First-principles data

When LiZnTiWO6 [#146] is calculated with G0W0 from r2SCAN, the Fermi-level band narrowing in r2SCAN-based single-shot GW is 17 %, the width of the occupied bands in r²SCAN-based single-shot GW is 0.38 eV and the G0W0 quasiparticle weight at the Fermi level (r2SCAN starting point) is 0.56.